First-principles data

Formula, Space group, Functional, Result
Ag1 In1 Te2, "P-421m, #113", GGA-PBE, unit cell volume 238.9 Å³; number of atoms in the cell 8
F6 Ir1 Tl3, "Fm-3m, #225", GGA-PBE, conventional cell volume (Z = 4) 798.4 Å³; volume per atom 19.96 Å³
C6 Si5 Sn1, "P3m1, #156", GFN1-xTB (tight binding), cell volume V 139.1 Å³; number of atoms in the cell 12
Ir1 Pd1 Pt2 Si4, "Pm, #6", MACE-MPA-0 (machine-learned potential), cell volume 119.7 Å³; number of atoms in the cell 8; volume per atom 14.96 Å³
Ag2 Cl5 Na3, "C2/m, #12", AM05, conventional cell volume 440.8 Å³; number of formula units Z 2
3R-MoSSe, "R3m, #160", r²SCAN+rVV10, "cell volume V (hexagonal axes, 9 atoms) 173.6 Å³"
Ca1 O5 Ru2, "Cmc21, #36", r²SCAN, volume of the unit cell (32 atoms) 340.5 Å³
Ba1 In1 Pt2, "P63/mmc, #194", r²SCAN, unit cell volume (Z = 2) 207.8 Å³
PdNi2AgSn2, Cmmm, GGA-PBEsol, unit cell volume 210.0 Å³; number of formula units Z 2
CoPtPAs, Pmm2, r²SCAN, cell volume (Z = 2) 117.6 Å³; volume per atom 14.70 Å³
H2 In1 K1 O2, "Amm2, #38", GGA-PBE, conventional cell volume (Z = 2) 193.6 Å³
Cl3 Cu1 Mg1, "R-3, #148", GGA-PBEsol, "volume of the unit cell (hexagonal axes, 30 atoms) 633.3 Å³"
WC-type zirconium monotelluride, -, r²SCAN+rVV10, unit cell volume 47.96 Å³; number of atoms in the cell 2
Ag24 Br8 O1 S7, "P-1, #2", r²SCANh, unit cell volume 872.4 Å³; number of formula units Z 1; volume per atom 21.81 Å³
Mn1 Se16 Ta1 W6, "Amm2, #38", r²SCAN, conventional cell volume (Z = 2) 1048 Å³
Ti2Sn3O10, Cmm2, r²SCAN, unit-cell volume (60 atoms) 685.3 Å³
Ge3 Y5, "P63/mcm, #193", GGA-PBEsol, unit cell volume 389.1 Å³; number of atoms in the cell 16
Cu2 S5 Sc2, "P42/m, #84", HSE, unit cell volume (Z = 2) 335.2 Å³; volume per atom 18.62 Å³
CoPt3Ni2Si3, I-4m2, GGA-PBEsol, cell volume V (Z = 2) 255.1 Å³
CaMgIr2Ga2, P-3m1, r²SCAN, conventional cell volume (6 atoms) 109.6 Å³
Br1 Cl5 Cs2 Li4, "I-42m, #121", HSE, cell volume V 634.3 Å³; number of atoms in the cell 24; volume per atom 26.43 Å³
As1 Ba2 H1, "P4/nmm, #129", r²SCAN, unit-cell volume (Z = 2) 230.4 Å³
CrFeB2, Cmcm, GGA-PBEsol, unit cell volume 129.3 Å³; number of atoms in the cell 16
ZrRu2Ge2, I4/mmm, GGA-PBEsol, unit cell volume (10 atoms) 163.6 Å³
N2 Ti1 Zr2, "R-3m, #166", r²SCAN, "conventional cell volume (hexagonal axes, Z = 3) 201.2 Å³"
O6 Rb1 Sb1 Ti2, "C2/c, #15", r²SCAN, cell volume (40 atoms) 691.6 Å³; volume per atom 17.29 Å³
Al1 As3 Ga3 In1 P2, "Cm, #8", r²SCAN, cell volume V (20 atoms) 455.4 Å³
Bi2 Ge1 Te4, "I-4m2, #119", LDA, cell volume V 444.5 Å³; number of atoms in the cell 14
Ir1 Si2 Ti2, "Immm, #71", HSE, unit cell volume (10 atoms) 145.9 Å³; volume per atom 14.59 Å³
Hg2 O6 Rh1 Tl2, "C2/m, #12", r²SCAN, cell volume V (Z = 2) 356.4 Å³; volume per atom 16.20 Å³
gold(I) chloride (AuCl), "P42/ncm, #138", MACE-MPA-0+D3(BJ) (machine-learned potential), unit-cell volume 204.4 Å³; number of formula units Z 4
Al4 Ni3 Pt1, "R3, #146", MACE-MPA-0 (machine-learned potential), cell volume V (hexagonal axes) 312.1 Å³; number of atoms in the cell 24